Simulation summary

SrCd3C4N8 [R-3m] / DFT (r2SCAN) / lattice contribution to the thermal conductivity normal to the c axis at 300 K: 3.338 W/(m·K)